| Crystal | Space group | Functional | c-axis electron effective mass [m_0] | m$_e$* along b [m_0] | Effective electron mass along a* [m_0] |
|---|---|---|---|---|---|
| Ba$_2$AmTaO$_6$ | C2/m | r²SCAN | 2.7 | 3.2 | 13 |